Within r2SCAN meta-GGA, Sr3CaGa2 (Immm) is found to have a hull distance of 110 meV atom⁻¹, a cohesion energy of 2.44 eV atom⁻¹, an electronic density of states at the Fermi level N(EF) of 0.63 per eV per atom, a bare linear specific-heat coefficient γb of 8.88 mJ/(mol K²) and a crystallographic density Dx of 3.41 g/cm³.
YRhInAl4 (P4/mmm) was studied in r2SCAN meta-GGA, where its hull distance equals 51 meV atom⁻¹, its cohesion energy equals 4.41 eV atom⁻¹, its electronic density of states at the Fermi level N(EF) equals 0.25 per eV per atom, its bare linear specific-heat coefficient γb equals 4.13 mJ/(mol K²) and its crystallographic density Dx equals 5.22 g/cm³.
Within r2SCAN+rVV10, SnO2-MgO-GeO2 glass (24 mol% MgO and 16 mol% GeO2, balance SnO2) (remark: a learned potential made the glass) is found to have a S_vib at T = 300 K of 2.25 k_B per atom and a ZPE of 71.2 meV atom⁻¹.
RhCuZn4 (Cmcm) was studied in r2SCAN meta-GGA, where its hull distance equals 59 meV atom⁻¹, its cohesion energy equals 2.77 eV atom⁻¹, its electronic density of states at the Fermi level N(EF) equals 0.36 per eV per atom, its bare linear specific-heat coefficient γb equals 5.04 mJ/(mol K²) and its crystallographic density Dx equals 8.95 g/cm³.